BaSiAs2 (space group I-42d), temperature: 300 by derived from AMSET without the carriers' screening of phonons (r2SCAN's bands fitted to HSE06's, with spin-orbit coupling), and from the phonons' Boltzmann equation (r2SCAN+rVV10) -> figure of merit zT at 600 K and optimal hole doping, with κ_l scaled from its 300 K value 0.32
HfBr2 (space group P63/mmc), temperature: 300 by derived from AMSET without the carriers' screening of phonons (r2SCAN's bands fitted to HSE06's, with spin-orbit coupling), and from the phonons' Boltzmann equation (r2SCAN+rVV10) -> figure of merit zT at 600 K and optimal hole doping, with κ_l scaled from its 300 K value 0.22